[DFT-r2SCAN] Nb5Ge3B (0001) surface (space group P63/mcm): surface energy σ = 2.1 J/m2